Computed values

TiPt3Si3Ge in No. 6 | PET-OMAD-S (machine-learned potential) | conventional cell volume (8 atoms) 122.6 Å³
KAgO in No. 139 | PET-OMAD-S (machine-learned potential) | conventional cell volume (Z = 8) 518.3 Å³ | volume per atom 21.60 Å³
HfZr2TiSe8 in No. 10 | r²SCAN+D3(BJ) | conventional cell volume 294.1 Å³ | number of formula units Z 1
ZrCu2Al2 in No. 129 | DFT (r2SCAN) | conventional cell volume (Z = 2) 155.2 Å³